| crystal | functional | interface energy [J/m²] |
|---|---|---|
| C₄₉-TiSi₂ contact to Ge (111) | r2SCAN meta-GGA | 0.853 |